DFT results

With r²SCAN, we obtain for Cd₂ZnS₃ (No. 44) a formation energy of -0.86 eV/atom.
Calculations on YbInBr₃ (No. 63) with HSE06 yield a theoretical least direct gap of 2.36 eV, a theoretical band gap with spin-orbit coupling of 1.72 eV and a theoretical least direct gap with spin-orbit coupling of 1.72 eV.